scandium zirconate (Sc₄Zr₃O₁₂) (space group #2), at a temperature of 300 K; r2SCAN meta-GGA; median mean free path (MFP) of heat-conducting phonons 41 nm; median group velocity of heat-carrying phonons 4.4 km s⁻¹; median τ_ph (heat carriers) 8.1 ps
InSbSe (space group #6); r²SCAN+rVV10; in-plane electron effective mass 0.31 m0; electron DOS effective mass 0.38 m0; effective density of states for electrons at T = 300 K 6e+18 cm^-3; energy of the next conduction band above the lowest one 0.79 eV; effective hole mass 0.72 m0; hole eff. mass (in-plane) 0.88 m0
BaAg2RuBr8 (space group P-1); r²SCAN+rVV10; theoretical minimum direct energy gap 0.33 eV
SnMgYb (space group #189); r2SCAN meta-GGA; DOS at the Fermi level 0.16 per eV per atom